Formula; Space group; Theory; Energy above hull [meV/atom]; Cohesive energy [eV/atom]; States at Fermi level [per eV per atom]; Unenhanced Sommerfeld coefficient [mJ/(mol K²)]; Density [g/cm³]; Formation energy with spin-orbit coupling [eV/atom]
HgPd2PtO6; Cmmm; r²SCAN; 35; 3.70; 0.15; 3.6; 9.95; -0.561
CaYAu2Ga4; Amm2, no. 38; r²SCAN; 11; 3.73; 0.22; 4.08; 8.67; -0.702